With r2SCAN+U, we obtain for a random alloy of V1.5Rh0.5O3 (C2/c) a mean magnitude of m_s(V) inside atomic spheres of 1.46 Bohr magnetons.

Calculations on a random alloy of LaNi0.5Fe0.5O3 (R-3c) with r2SCAN+U (remark: The cell didn't keep the structure that is given, since the atoms of one kind of site moved 0.15 Å together, so its values are those of a distorted form; One of its two starts of the spins gave no result, and may have been far lower, so its energies are only upper limits) yield a mean magnitude of m_s(Fe) inside atomic spheres of 3.80 Bohr magnetons, a mean magnitude of m_s(Ni) inside atomic spheres of 1.40 Bohr magnetons and a mean magnitude of m_s(O) inside atomic spheres of 0.08 Bohr magnetons.

Calculations on a random alloy of Ga0.625Cu0.375N (P63mc) with DFT-r2SCAN yield a mean magnitude of m_s(Cu) inside atomic spheres of 0.28 Bohr magnetons and a mean magnitude of m_s(N) inside atomic spheres of 0.11 Bohr magnetons.

With DFT-r2SCAN, we obtain for a random alloy of Fe3B0.75C0.25 (Pnma) a mean magnitude of m_s(Fe) inside atomic spheres of 2.47 Bohr magnetons, a mean magnitude of m_s(B) inside atomic spheres of 0.21 Bohr magnetons and a mean magnitude of m_s(C) inside atomic spheres of 0.16 Bohr magnetons.

Calculations on a random mixed crystal of LaV0.5Co0.5O3 (No. 62) with r2SCAN+U yield a mean magnitude of m_s(Co) inside atomic spheres of 2.54 Bohr magnetons and a mean magnitude of m_s(V) inside atomic spheres of 0.73 Bohr magnetons.

With r2SCAN+U, we obtain for a random mixed crystal of CaV0.75Ti0.25O3 (No. 62) a mean magnitude of m_s(V) inside atomic spheres of 0.75 Bohr magnetons.